Ba2BiGaO6 (space group Fm-3m) / r2SCAN meta-GGA / volume of the unit cell: 556.4 Å³ / number of formula units Z: 4
Pd / DFT (PBE) / volume of the unit cell (4 atoms): 61.16 Å³
ThPo2Te3 (space group Cmcm) / r2SCAN+D4 / unit cell volume: 954.5 Å³ / number of atoms in the cell: 24
Sc2ZnGeO6 (space group R3) / optB86b-vdW / unit cell volume (hexagonal axes, Z = 3): 328.5 Å³ / volume per atom: 10.95 Å³
SnCdAg2SeS3 (space group Cm) / r2SCAN+rVV10 / unit-cell volume (16 atoms): 398.9 Å³
YRbCl2Br2 (space group R3m) / PET-OMat-S (machine-learned potential) / unit cell volume (hexagonal axes, Z = 3): 596.0 Å³
ordered Ba0.8Ca0.2O (space group I4/mmm) / DFT (PBE) / conventional cell volume: 416.6 Å³ / number of atoms in the cell: 20
VNbO5 (space group Cc) / r2SCAN meta-GGA / cell volume: 315.0 Å³ / number of atoms in the cell: 28
CrTbTeO6 (space group P-31c) / PBE+U / unit cell volume (Z = 2): 230.2 Å³
CaCO3 (space group Pnma) / DFT (PBE) / unit cell volume (Z = 4): 258.1 Å³
RbBi2F7 (space group Cm) / r2SCAN+rVV10 / unit cell volume: 349.0 Å³ / number of formula units Z: 2
Mn2SrP2F (space group I4/mmm) / r2SCAN meta-GGA / unit cell volume (24 atoms): 448.1 Å³
AlZr3B8 (space group P6/mmm) / r2SCAN meta-GGA / cell volume V (12 atoms): 118.4 Å³
VRuO4 (space group Cmmm) / r2SCAN meta-GGA / cell volume: 121.6 Å³ / number of formula units Z: 2 / volume per atom: 10.13 Å³
ZrSi2N4 (space group Cmce) / r2SCAN meta-GGA / unit cell volume (28 atoms): 303.5 Å³
Al6Zn2YP8 (space group P3m1) / r2SCAN meta-GGA / volume of the unit cell (17 atoms): 339.0 Å³ / volume per atom: 19.94 Å³
Mo7Ta (space group Immm) / r2SCAN meta-GGA / unit cell volume: 254.4 Å³ / number of formula units Z: 2 / volume per atom: 15.90 Å³
SnSiO4 (space group P4122) / r2SCAN meta-GGA / conventional cell volume: 529.1 Å³ / number of formula units Z: 4
Pd2BaS3 (space group P21/m) / r2SCAN+rVV10 / cell volume (12 atoms): 281.5 Å³
ordered Hf0.25Ti0.25Zr0.5O2 (space group P-1) / DFT-LDA / unit cell volume: 141.1 Å³ / number of atoms in the cell: 12
InAg (space group C2/m) / DFT (PBE) / cell volume V (Z = 2): 85.73 Å³
P (space group Cmce) / PBE+D3(BJ) / volume of the unit cell: 141.1 Å³ / number of atoms in the cell: 8 / volume per atom: 17.64 Å³
Zr7As4O8 (space group P-1) / SevenNet-l3i5 (machine-learned potential) (remark: doubtful: it relaxed to a cell whose proportions differ from the given one's by over 8%) / volume of the conventional unit cell: 315.9 Å³ / number of formula units Z: 1
Fr2LuAgI5Br (space group I4mm) / r2SCAN meta-GGA / unit cell volume: 845.4 Å³ / number of formula units Z: 2 / volume per atom: 42.27 Å³
Mg2VAs3 (space group Cmc21) / r2SCAN meta-GGA / unit cell volume: 600.6 Å³ / number of atoms in the cell: 24
AgHgUBr6 (space group P-31c) / r2SCAN+rVV10 / cell volume: 554.9 Å³ / number of atoms in the cell: 18
Ga2Au2Pd3 (space group C2/m) / HSE06 hybrid DFT / unit-cell volume: 225.1 Å³ / number of formula units Z: 2
ZnSe / HSE06 hybrid DFT / unit cell volume: 185.1 Å³ / number of formula units Z: 4
SnGeO4 (space group I-4m2) / rigid-ion Morse (force field) / volume of the unit cell: 140.3 Å³ / number of formula units Z: 2
C18H14Cl2CoN2 (space group P2/c) / r2SCAN+rVV10 / cell volume: 752.6 Å³ / number of formula units Z: 2
SbI3Cl2F6 (space group P-1) / DFT-LDA / conventional cell volume: 245.6 Å³ / number of formula units Z: 1
SnBeS2 (space group P-4m2) / DFT-LDA / volume of the unit cell (4 atoms): 81.00 Å³